First-principles data

LDA+U predicts that SrPbF6 (R-3m) has a wavenumber of the lowest-lying optical phonon at the Brillouin zone centre (negative if imaginary) of -113.4 cm⁻¹.
r²SCAN+rVV10 predicts that VNbCTe$_{2}$ (P3m1) has an elastic stiffness C11 of 199 GPa, an elastic stiffness C12 of 57.9 GPa, an elastic stiffness C13 of 18.0 GPa, an elastic stiffness C33 of 64.8 GPa, an elastic stiffness C44 of 22.9 GPa and an elastic stiffness C14 of -0.1 GPa.
r2SCAN meta-GGA predicts that Pt7AlSi2 (I4/mmm) has an unscreened free-carrier plasma energy ħω_p of 4.14 eV, a smallest eigenvalue of the unscreened plasma frequency tensor of 3.98 eV, a lowest-energy plasmon of 19.72 eV, a plasmonic figure of merit −ε′/ε″ at 633 nm of 0.01, an α$_{s}$ (opaque sample) of 39 % and a visible transmittance T$_{vis}$ at a film thickness of 10 nm of 17 %.
r2SCAN meta-GGA predicts that AgZnCo$_{4}$Zr$_{4}$ (C2/m) has a volume of 16.0 Å3/atom.
DFT (PBEsol) gives ZrTiMo (P3m1) a wavenumber of the lowest-lying optical phonon at the Brillouin zone centre (negative if imaginary) of 143.9 cm⁻¹, an e-ph resistivity at room temperature (I ∥ ab) of 87.17 μΩ-cm, a c-axis electron-phonon resistivity at room temperature of 24.83 μΩ-cm, a λ$_{e}$-ph of 0.707 and a conduction-electron mean free path at room temperature of 3.032 nm.
r²SCAN+U gives iron(III) tantalate (P2/c) a separation of the two highest valence bands in the VBM spin channel of 0.12 eV.
r2SCAN meta-GGA predicts that Ru$_{5}$Zr$_{4}$Ca (P4/mmm) has a mean atoms-in-molecules (AIM) basin volume for Ca of 13.0 Å3, a mean atoms-in-molecules (AIM) basin volume for Zr of 13.0 Å3 and a mean atoms-in-molecules (AIM) basin volume for Ru of 22.7 Å3.
r²SCAN+rVV10 gives Ca$_{5}$GeSe$_{6}$ (C2/m) a closest Ge–Se contact distance of 2.89 angstrom and a closest Ca–Se contact distance of 2.93 angstrom.